Calculated properties

When RbKPdTeO5 (Pmmn) is calculated with r²SCAN, the total magnetic moment per atom is 0.0 Bohr magnetons per atom.
When P42/mnm GeO2(100) on P-31m PbSb2O6(10-11) is calculated with r2SCAN+rVV10 with HSE06 band edges, the valence band offset Ev(GeO2) − Ev(PbSb2O6) is -1.47 eV and the conduction band offset Ec(GeO2) − Ec(PbSb2O6) is -0.94 eV.
When cubic Li6PdH8 (Fm-3m) is calculated with r²SCAN, the total magnetic moment per atom is 0.0 Bohr magnetons per atom.
When a film of tin(110) (I4_1/amd) on tin selenide (100) (Pnma) is calculated with r2SCAN+rVV10 (remark: this method failed a lab check: work of separation), the ideal work of separation (W_sep) is 0.46 J/m2.
We ran r2SCAN+D3(BJ) on chlorothiazide (C7H6ClN3O4S2) (P1) (under biaxial strain of +1.5% in the (001) plane) and found that its energy relative to the unstrained structure is 0.325 meV/atom and its average in-plane stress (tensile positive) is 0.401 GPa.
We ran r²SCAN on Y6Ru5Ag (Immm) and found that its incompressibility is 110 GPa.
When tetragonal HfZr4Zn (P4/mmm) is calculated with PET-MAD-S 1.6 (machine-learned potential), the lowest zone-centre optic mode frequency (negative when imaginary) is 68.79 1/cm.
When a N vacancy in orthorhombic Ca3AsN is calculated with r2SCAN with HSE06 band edges (remark: further charges may be stable), the full width at half maximum of the emission band at 300 K for hole capture at charge +1 is 0.37 eV.
We ran r2SCAN+rVV10 on monolayer tin disulfide supported on nickel disilicide (111) and found that its unrelaxed work of separation W_sep is 0.545 J/m2, its monolayer–substrate separation is 2.489 angstrom and its work function Φ of the contact is 4.734 eV.
When the (110) face of orthorhombic La2NiRh2 (Cmce) (terminated by half a plane of Ni over LaRh) is calculated with r²SCAN, the tensile surface stress τ averaged over in-plane directions is 1.6 N/m.
We ran AMSET (on r2SCAN's bands) on chalcopyrite BeGeP2 and found that its μe in the photovoltaic cell is 727.5 cm²/Vs and its hole drift mobility in the PV cell is 461.3 cm²/Vs.
When orthorhombic LaPdGe2 (Cmcm) is calculated with r²SCAN, the temperature coefficient of resistivity at 300 K is 0.35 % per K, the ρ(77 K) is 5.8 μΩ·cm, the lowest 8 nm nanowire resistivity among the three axes at 300 K is 38 μΩ·cm, the current-weighted electron mean free path at 300 K is 6.2 nm, the Drude scattering time τ at 300 K is 8.5 fs and the Wiedemann–Franz electronic thermal conductivity at 300 K is 25 W/m-K.